Simulation summary

r²SCAN+rVV10 run on monoclinic CsAlP₂Se₂S₅ [C2] finished: 3p-projected electron count per S site in the occupied bands = 4.6, band center ε_3p − E_VBM of occupied S states = -2.53 eV